Computed values

[r2SCAN] Ca2PtCu3Ga4 (P-4m2, No. 115): calculated band gap with spin-orbit coupling = 0.00 eV
[HSE06] SrSn0.75Zr0.25O3 (Pnma, No. 62), disordered solid solution: calculated band gap with spin-orbit coupling = 4.40 eV, calculated least direct gap = 4.57 eV
[HSE06] Ag16BiIn7B8S32 (I-4): calculated band gap with spin-orbit coupling = 1.78 eV, density = 4.87 g/cm³, energy above competing phases = 44 meV/atom
[r2SCAN] L1₁-ordered PtCu: calculated band gap with spin-orbit coupling = 0.00 eV
[r2SCAN] PdAu3Bi4 (Pmm2, No. 25): calculated band gap with spin-orbit coupling = 0.00 eV
[r2SCAN] Nb4WMn5 (P4/mmm, No. 123): calculated band gap with spin-orbit coupling = 0.00 eV
[r2SCAN] YScIr2Ga4 (Amm2, No. 38): calculated band gap with spin-orbit coupling = 0.00 eV
[r2SCAN] BaSr2Pt9 (R-3m, No. 166): calculated band gap with spin-orbit coupling = 0.00 eV
[HSE06] PbGaTeO6 (P-31c, No. 163): calculated band gap with spin-orbit coupling = 0.00 eV
[r²SCANh] Li11AgZr4Nb4Te8O48 (P1, No. 1): calculated band gap with spin-orbit coupling = 2.79 eV, density = 5.34 g/cm³, energy above competing phases = 16 meV/atom
[r2SCAN] NdAuPb (P6_3/mmc, No. 194) (remark: 4f levels left out): calculated band gap with spin-orbit coupling = 0.00 eV
[r2SCAN] V2WRh9 (P4/mmm, No. 123): calculated band gap with spin-orbit coupling = 0.00 eV
[HSE06] CaSnGe (P3m1): calculated band gap with spin-orbit coupling = 0.00 eV
[r2SCAN] Fe3IrPt4 (Pmma, No. 51): calculated band gap with spin-orbit coupling = 0.00 eV
[r2SCAN] CoPt5Sb (P4/mmm, No. 123): calculated band gap with spin-orbit coupling = 0.00 eV
[r2SCAN] CaLa2Au3 (Cmmm, No. 65): calculated band gap with spin-orbit coupling = 0.00 eV
[r2SCAN] Sr2PdSn (Amm2, No. 38): calculated band gap with spin-orbit coupling = 0.00 eV
[r2SCAN] Ba8PtIn2 (C2/m, No. 12): calculated band gap with spin-orbit coupling = 0.00 eV
[r²SCAN+rVV10] Mn3IrTe8 (R-3m, No. 166): calculated band gap with spin-orbit coupling = 0.00 eV
[r2SCAN] Mn2Pd4SnSb (R-3m, No. 166): calculated band gap with spin-orbit coupling = 0.00 eV
[r2SCAN] NiAu5Ga4 (C2/m, No. 12): calculated band gap with spin-orbit coupling = 0.00 eV
[r²SCAN+rVV10] GaTi2Te4 (C2/m, No. 12): calculated band gap with spin-orbit coupling = 0.00 eV
[r2SCAN] YbPt2Si2 (I4/mmm, No. 139): calculated band gap with spin-orbit coupling = 0.00 eV
[r2SCAN] CaScAgAu (F-43m, No. 216): calculated band gap with spin-orbit coupling = 0.00 eV